| compound | space group | case | functional | remark | result |
|---|---|---|---|---|---|
| LiVO(PO4) | Pnma | - | r²SCAN+U shifted to the HSE06 gap | - | static index of refraction (electronic only) 1.85; ε_inf 3.44; index of refraction at 589 nm 1.89; birefringence in the long-wavelength limit 0.209; optical anisotropy Δn (589 nm) 0.232; constringence 32 |
| Ti2MnGe2 | P4/mbm | - | r2SCAN meta-GGA | - | modulus of rigidity (G) 84.9 GPa; Young's modulus 207 GPa; Poisson's ratio 0.22; volumetric mass density 6.31 g/cm3; bulk modulus 122 GPa; universal anisotropy index A^U 0.36 |
| PdAuZn | I4mm | - | HSE06 hybrid DFT | - | elastic tensor component C13 132.4 GPa; elastic tensor component C33 160.8 GPa; elastic tensor component C44 69.19 GPa; ν_VRH 0.397; longitudinal acoustic velocity (polycrystalline average) 3.696 km/s; vt (polycrystal) 1.525 km/s |
| Ruddlesden-Popper distrontium stannate | I4/mmm | substitutional N on the O site (NO), Wyckoff 4c, x = 0, y = 0.5, z = 0, in the chemical potential limit that most favors the defect | r²SCAN with HSE06 band edges | further charges may be stable | E_f(q = +3, EF = E_VBM) -0.93 eV; E_f(q = +2, EF = E_VBM) -0.12 eV; E_f(q = +1, EF = E_VBM) 1.39 eV; E_f(q = 0, EF = E_VBM) 2.86 eV; E_f(q = -1, EF = E_VBM) 4.95 eV |
| Ti2TaMo3 | Cmmm | - | r2SCAN meta-GGA | - | spectral extent of optical hyperbolicity 0.00 eV; ⟨ε2^inter⟩ (800–2500 nm) 31 |
| Ag2SiP2 | I-42d | - | r2SCAN meta-GGA | - | modulus of rigidity (G) 41.0 GPa; Young's modulus 108 GPa; Poisson's ratio 0.31; volumetric mass density 5.53 g/cm3; bulk modulus 94.3 GPa; universal anisotropy index A^U 0.41 |
| MgNiFe4O8 | C2/m | - | r²SCAN+U | - | mh* (7° from a) 1.1 mₑ; hole effective mass along the b axis 1.3 mₑ; valence-band hole effective mass at an angle of 7° to the reciprocal axis c* 3.0 mₑ |
| Sr4ZnO5 | Pca21 | no spin | r2SCAN meta-GGA | - | volumetric mass density 5.10 g/cm3; cohesive energy Ec 4.98 eV/atom |
| CoFeSe4 | P21/c | - | r2SCAN meta-GGA | - | ωp 1.32 eV; RMS Fermi velocity 1.97 ×10⁵ m/s; ρ0 × λ 61.2 ×10⁻¹⁶ Ω m²; lowest plasma frequency ωp 0.97 eV; largest intraband plasma frequency 1.52 eV; resistivity–mean free path product along the best axis 47.9 ×10⁻¹⁶ Ω m² |
| Sc3Zn4Ga4 | Immm | - | r2SCAN meta-GGA | - | ωp 4.47 eV; RMS Fermi velocity 5.37 ×10⁵ m/s; ρ0 × λ 14.8 ×10⁻¹⁶ Ω m²; lowest plasma frequency ωp 3.77 eV; largest intraband plasma frequency 5.46 eV; resistivity–mean free path product along the best axis 10.0 ×10⁻¹⁶ Ω m² |
| InGaAl5Sb7 | R3m | - | DFT (PBEsol) | without LO-TO splitting | highest optical phonon frequency at Γ 324 cm⁻¹ |
| Ta2NbW5 | I4/mmm | - | r2SCAN meta-GGA | - | abs(CQ) for Nb 11.2 MHz; highest Nb NQR frequency 1.86 MHz |
| Sc2AlSi2 | Immm | - | r²SCAN+SOC | - | D(E) averaged from about 0.2 eV below to about 0.2 eV above EF 0.460 states/eV per atom |
| Ir4Ag3 | I4/mmm | - | SevenNet-l3i5 (machine-learned potential) | without LO-TO splitting | highest optical phonon frequency at Γ 209 cm⁻¹ |
| NaGeO(AsO4) | C2/c | - | r2SCAN meta-GGA | - | main component Vzz of the EFG tensor at Na 1.48 ×10²¹ V/m²; asymmetry parameter of the electric field gradient at Na 0.32; abs(CQ) for Na 3.71 MHz; highest Na NQR frequency 1.89 MHz; main component Vzz of the EFG tensor at Ge -15.3 ×10²¹ V/m²; asymmetry parameter of the electric field gradient at Ge 0.28 |
| α-aluminum(III) oxide | R-3c | Zr–C complex (ZrAl–CO) | HSE06 hybrid DFT | C_O–Zr_Al(-2) is lower with its parts further apart; C_O–Zr_Al(-2) has rearranged away from the named sites; the host may rearrange around C_O–Zr_Al(-2) | binding energy Eb (positive if bound) for (C_O–Zr_Al)′′ from C_O′′ + Zr_Al× 0.76 eV |